Computed values

r²SCAN run on La4Rh3 in #220, (110) face, Rh-terminated, with La beneath and, on the other side, Rh-terminated, with Rh and La beneath finished: average surface energy of the two slab faces = 0.88 J/m², mean tensile surface stress τ (in-plane average) = 0.1 N/m